Simulation summary

compound; symmetry; case; functional; remark; calculated electronic band gap [eV]
RbNaAg2Se2; C2/m; -; GW (G₀W₀@r²SCAN); -; 3.42
BaPdSnGe2; I4mm; -; HSE06; -; 0.00
CaLa2Ni4Ga2; C2/m; (110) surface, 7.6 Å film; MS-B86bl; -; 0.00
Ge7Si; Cm; under +2.25% shear between [100] and [010]; HISS+SOC; -; 1.01
Zr4Al2C5; P-3m1; -; r2SCAN; -; 0.00
Pr3Pt3Sb4; I-43d; -; r2SCAN; 4f levels left out; 0.00
PdGeAs2; Pmc21; -; r²SCAN+rVV10; -; 0.00
V6Mo3Al2Zn; Immm; -; HSE06; -; 0.00